Computed values

When Ga2Pt9Co (P4/mmm, No. 123) is calculated with r2SCAN, the plasma frequency is 4.65 eV, the rms Fermi velocity is 4.08 ×10⁵ m/s, the resistivity times mean free path is 10.1 ×10⁻¹⁶ Ω m², the lowest plasma frequency is 3.96 eV, the highest plasma frequency is 4.95 eV and the resistivity times mean free path along best axis is 8.99 ×10⁻¹⁶ Ω m².